Mg2RuGa intermetallic (P63/mmc), (10-10) surface, 3.7 Å thick film by r²SCAN => density of states within about 0.2 eV of the Fermi level 0.370 states/eV per atom
L12 TiNi3 (Pm-3m) by HSE06 => density of states within about 0.2 eV of the Fermi level 0.268 states/eV per atom, mean Fermi velocity 2.924 10⁵ m/s
CdSn3Te4 (P4/mmm), (110) surface, 12.4 Å film by TASK (remark: doubtful) => density of states within about 0.2 eV of the Fermi level 0.040 states/eV per atom
VRu3 intermetallic (Pm-3m) by TPSS => density of states within about 0.2 eV of the Fermi level 1.169 states/eV per atom, mean Fermi velocity 4.438 10⁵ m/s
Ni2GeSi (P4/nmm), -3% biaxial strain in the (001) plane by PBEsol (remark: doubtful) => density of states within about 0.2 eV of the Fermi level 0.292 states/eV per atom, energy relative to the unstrained cell 21.01 meV/atom
neodymium rhodium phosphide NdRh2P2 (P4/nmm) by WC => density of states within about 0.2 eV of the Fermi level 3.335 states/eV per atom, spin polarisation near the Fermi level 83.87 %, largest spin moment on one atom 3.145 μB
Ta5W (P4/mmm), (110) surface, 6.9 Å film by LDA => density of states within about 0.2 eV of the Fermi level 1.127 states/eV per atom
SrAu2Si2 (I4/mmm), on the lattice of SrCu2Si2 by WC => density of states within about 0.2 eV of the Fermi level 0.257 states/eV per atom